{"formula": "tetragonal BaIn₄", "sg": "I4/mmm", "case": "element: Ba", "xc": "PBEsol, harmonic", "ratio of the lowest phonon gap's upper edge to its lower (1 if there is no gap) by PBEsol": 1.2, "zero-point energy by PBEsol [meV per atom]": 16.4, "vibrational entropy at 298 K by PBEsol [J/(mol K)]": 248.5, "harmonic heat capacity at 298 K by PBEsol [J/(mol K)]": 122.5, "mean frequency of Ba's vibrations by PBEsol [cm⁻¹]": 64}
{"formula": "RuPd", "sg": "P4/mmm", "xc": "PBEsol", "mean linear thermal expansion coefficient at 300 K [10⁻⁶/K]": 9.853, "mean Grüneisen parameter at 300 K": 2.734, "heat capacity at constant pressure at 300 K [J/(mol K)]": 50.50, "entropy at 298.15 K [J/(mol K)]": 67.74}
{"formula": "cubic Zn₄TeO₃", "sg": "P-43m", "xc": "PET-OMAD-S (machine-learned potential)", "mean linear thermal expansion coefficient at 300 K [10⁻⁶/K]": 9.002, "mean Grüneisen parameter at 300 K": 1.144, "heat capacity at constant pressure at 300 K [J/(mol K)]": 177.60, "entropy at 298.15 K [J/(mol K)]": 233.12}
{"formula": "trigonal CaTi₂N₃", "sg": "P-3m1", "xc": "PET-MAD, harmonic, on a structure that the potential relaxed and DFT didn't", "ratio of the lowest phonon gap's upper edge to its lower (1 if there is no gap) by a learned potential": 1, "zero-point energy by a learned potential [meV per atom]": 69.3, "vibrational entropy at 298 K by a learned potential [J/(mol K)]": 94.8}